First-principles data

| Formula | Symmetry | Case | Theory | Remark | Thermoelectric power at 900 K and a carrier density of 1e+18 cm⁻³ [uV/K] | Thermoelectric power at 900 K and a carrier density of 1e+19 cm⁻³ [uV/K] | Thermoelectric power at 900 K and a carrier density of 1e+20 cm⁻³ [uV/K] | Thermoelectric power at 900 K and a carrier density of 1e+21 cm⁻³ [uV/K] |
|---|---|---|---|---|---|---|---|---|
| K₃NaW₂O₈ | C2/c | hole carriers | HSE06 + SOC | The holes are so heavy that they may hop rather than move in bands, which the calculation assumes | 893 | 694 | 496 | 296 |